Computed values

* Cs1 F7 Sb2 [C2/c], n-type carriers: HSE06 + spin-orbit coupling Seebeck coefficient at 900 K and a carrier concentration of 1e+18 cm⁻³ -684 uV/K, Seebeck coefficient at 900 K and a carrier concentration of 1e+19 cm⁻³ -486 uV/K, Seebeck coefficient at 900 K and a carrier concentration of 1e+20 cm⁻³ -289 uV/K, Seebeck coefficient at 900 K and a carrier concentration of 1e+21 cm⁻³ -102 uV/K
* TlAs3O8 [C2/c]: HSE06 formation enthalpy -1.16 eV/atom
* C8H7IO [Cc]: r2SCAN + spin-orbit coupling magnitude of the valence-band spin splitting 6 meV, α (VB spin splitting) 0.11 eV Å, conduction-electron spin splitting 6 meV
* Au1 Bi1 O6 Sr2 [C2/m]: MACE-MPA-0+D3(BJ) (machine-learned potential) softest optical mode frequency at q = 0 (negative if unstable) 73.24 cm-1
* Mn1 Nb1 O6 Sr2 [C2/m]: HSE06 maximum absolute local magnetic moment on Mn (atomic-sphere integration) 3.30 μ_B
* LaFeAl5 [P4/mmm]: r2SCAN shortest Fe–Al distance 2.52 Å, shortest La–Al distance 3.06 Å
* Cd2 Mg1 O6 Pu1 [R3]: r2SCAN ΔE_hull 27 meV/atom, cohesive energy per atom 4.56 eV/atom, density 7.73 g/cm³, formation energy with SOC -2.196 eV/atom
* InSn3Bi [P21/m]: HSE06 calculated E_gap with SO coupling 0.00 eV
* Ag3TlGa2Te6 [I-4]: PET-OMAD-S (machine-learned potential) (remark: without LO-TO splitting) highest phonon wavenumber at q = 0 (without LO–TO splitting) 200 cm-1
* La2CuO4 [Cmce]: r2SCAN modulus of rigidity 64.8 GPa, Young's modulus E 168 GPa, lateral contraction ratio ν 0.29, density 7.06 g/cm³, inverse volume compressibility 132 GPa, universal anisotropic index 0.41; vs observed: shear modulus = 62.92 GPa (ceramic, corrected to zero porosity), Young's modulus = 152 GPa (ceramic, corrected to zero porosity), density = 7.03 g/cm³ (single crystal, annealed in N2), bulk modulus = 135 GPa (orthorhombic, powder, neutron diffraction)
* Cu3 S1 Se2 Ta1 Te1 [Cm], free holes: r2SCAN + spin-orbit coupling largest ratio of power factor to scattering time at room temperature 8.1 ×10¹⁰ W/(m K² s), largest ratio of power factor to scattering time at 600 K 24 ×10¹⁰ W/(m K² s), largest ratio of power factor to scattering time at 900 K 40 ×10¹⁰ W/(m K² s)
* ordered AlTe₀.₇₅S₀.₂₅ [P6₃mc]: MPB, on r2SCAN+rVV10 with the gap of HSE06 smallest distance between the centers of two waveguides for 1550 nm light 1384 nm
* amorphous Ni₀.₅Ti₀.₂₈B₀.₂₂: r2SCAN (remark: a learned potential made the glass; this method failed its lab check) κe + κph at room temperature 4.29 W/mK, thermal conductivity due to electrons at room temperature 3.50 W/mK, lattice thermal conductivity at room temperature 0.79 W/mK
* beta-BeO: r2SCAN vib. free energy (50 K) 116 meV/atom, vib. free energy (100 K) 116 meV/atom, vib. free energy (200 K) 114 meV/atom, vib. free energy (298 K) 109 meV/atom, vib. free energy (600 K) 67 meV/atom, vib. free energy (1000 K) -37 meV/atom
* AcInGa [P63mc]: r2SCAN+rVV10 frequency of the lowest-lying optic mode at the zone centre 45 cm-1, maximum zone-center phonon frequency without the nonanalytic correction 206 cm-1
* B4 Ba1 Bi2 O10 [P2₁/c], Pr substituting for Bi, Wyckoff 4e, x = 0.48, y = 0.18, z = 0.62: r2SCAN with HSE06 band edges (remark: further charges may be stable) ZPL position for electron capture by a center of charge +1 3.88 eV, Franck–Condon shift for electron capture at charge +1 1.20 eV, average phonon energy for electron capture in charge state +1 73 meV, lower-bound Huang-Rhys factor for capture of an electron by the defect with charge +1 16.4, classical electron capture barrier for charge state +1 1.50 eV, free-to-bound emission peak (radiative electron capture, initial q = +1) 2.68 eV